First-principles data

According to DFT-r2SCAN, Ga2 Mn1 Sc3 (Cmmm) (remark: metallic, and in good metals electrons carry most of the heat) has a bulk over shear modulus of 1.95, a longitudinal sound speed of 5.24 km/s, a transverse sound speed of 2.89 km/s, a mean sound speed of 3.22 km/s, a Debye temperature of 360 K and a minimum lattice thermal conductivity of 0.86 W/(m K). At the DFT-r2SCAN level, Zn3Ga12Al (P-1) (remark: metallic, and in good metals electrons carry most of the heat) shows a bulk over shear modulus of 3.07, a longitudinal sound speed of 3.80 km/s, a transverse sound speed of 1.81 km/s, a mean sound speed of 2.04 km/s, a Debye temperature of 234 K and a minimum lattice thermal conductivity of 0.61 W/(m K). At the DFT-r2SCAN level, Ga5 Mn1 Sc2 (I4/mmm) (remark: metallic, and in good metals electrons carry most of the heat) shows a bulk over shear modulus of 1.40, a longitudinal sound speed of 5.26 km/s, a transverse sound speed of 3.18 km/s, a mean sound speed of 3.52 km/s, a Debye temperature of 408 K and a minimum lattice thermal conductivity of 0.98 W/(m K). At the DFT-r2SCAN level, Ba2 Cu1 O6 Os1 (I4/mmm) shows a bulk over shear modulus of 2.41, a longitudinal sound speed of 4.94 km/s, a transverse sound speed of 2.56 km/s, a mean sound speed of 2.86 km/s, a Debye temperature of 359 K and a minimum lattice thermal conductivity of 1.0 W/(m K). At the r²SCAN+rVV10 level, Ag1 Ba6 N2 (C2/m) (remark: metallic, and in good metals electrons carry most of the heat) shows a bulk over shear modulus of 1.81, a longitudinal sound speed of 2.18 km/s, a transverse sound speed of 1.23 km/s, a mean sound speed of 1.37 km/s, a Debye temperature of 118 K and a minimum lattice thermal conductivity of 0.22 W/(m K). At the DFT-r2SCAN level, Al1 Cr4 Mn1 (P4/mmm) (remark: metallic, and in good metals electrons carry most of the heat) shows a bulk over shear modulus of 0.90, a longitudinal sound speed of 5.89 km/s, a transverse sound speed of 3.95 km/s, a mean sound speed of 4.31 km/s, a Debye temperature of 538 K and a minimum lattice thermal conductivity of 1.3 W/(m K). At the DFT-r2SCAN level, Mn5 Sn1 (Cmmm) (remark: metallic, and in good metals electrons carry most of the heat) shows a bulk over shear modulus of 1.65, a longitudinal sound speed of 4.54 km/s, a transverse sound speed of 2.63 km/s, a mean sound speed of 2.92 km/s, a Debye temperature of 344 K and a minimum lattice thermal conductivity of 0.85 W/(m K). According to r²SCAN+rVV10, Mg1 Mn1 Se2 (P4̄m2) has a bulk over shear modulus of 3.33, a longitudinal sound speed of 4.35 km/s, a transverse sound speed of 2.01 km/s, a mean sound speed of 2.27 km/s, a Debye temperature of 230 K and a minimum lattice thermal conductivity of 0.54 W/(m K). At the r²SCAN+U level, NdMnO3 (Pnma) shows a bulk over shear modulus of 2.20, a longitudinal sound speed of 5.99 km/s, a transverse sound speed of 3.18 km/s, a mean sound speed of 3.56 km/s, a Debye temperature of 462 K and a minimum lattice thermal conductivity of 1.3 W/(m K). At the DFT-r2SCAN level, In2 Mg8 Zn1 (Immm) (remark: metallic, and in good metals electrons carry most of the heat) shows a bulk over shear modulus of 2.24, a longitudinal sound speed of 4.56 km/s, a transverse sound speed of 2.41 km/s, a mean sound speed of 2.69 km/s, a Debye temperature of 287 K and a minimum lattice thermal conductivity of 0.67 W/(m K). At the DFT-r2SCAN level, Ag1 Al4 Zn3 (C2/m) (remark: metallic, and in good metals electrons carry most of the heat) shows a bulk over shear modulus of 3.45, a longitudinal sound speed of 4.79 km/s, a transverse sound speed of 2.19 km/s, a mean sound speed of 2.47 km/s, a Debye temperature of 295 K and a minimum lattice thermal conductivity of 0.82 W/(m K). At the DFT-r2SCAN level, Ni7ZnSb2 (I4/mmm) (remark: metallic, and in good metals electrons carry most of the heat) shows a bulk over shear modulus of 2.94, a longitudinal sound speed of 5.04 km/s, a transverse sound speed of 2.44 km/s, a mean sound speed of 2.74 km/s, a Debye temperature of 342 K and a minimum lattice thermal conductivity of 0.97 W/(m K). According to r²SCAN+U+rVV10, Cl6 Cr1 In1 (C2) has a bulk over shear modulus of 1.79, a longitudinal sound speed of 3.28 km/s, a transverse sound speed of 1.86 km/s, a mean sound speed of 2.06 km/s, a Debye temperature of 212 K and a minimum lattice thermal conductivity of 0.46 W/(m K). At the DFT-r2SCAN level, α-AgGaO₂ shows a bulk over shear modulus of 3.31, a longitudinal sound speed of 5.56 km/s, a transverse sound speed of 2.58 km/s, a mean sound speed of 2.91 km/s, a Debye temperature of 378 K and a minimum lattice thermal conductivity of 1.1 W/(m K). At the DFT-r2SCAN level, Co1 Fe1 P1 (Pnma) (remark: metallic, and in good metals electrons carry most of the heat) shows a bulk over shear modulus of 1.79, a longitudinal sound speed of 6.68 km/s, a transverse sound speed of 3.78 km/s, a mean sound speed of 4.20 km/s, a Debye temperature of 566 K and a minimum lattice thermal conductivity of 1.6 W/(m K). At the r²SCAN+rVV10 level, P1 S1 Te2 Y4 (P2/m) (remark: metallic, and in good metals electrons carry most of the heat) shows a bulk over shear modulus of 1.59, a longitudinal sound speed of 5.13 km/s, a transverse sound speed of 3.00 km/s, a mean sound speed of 3.33 km/s, a Debye temperature of 338 K and a minimum lattice thermal conductivity of 0.72 W/(m K).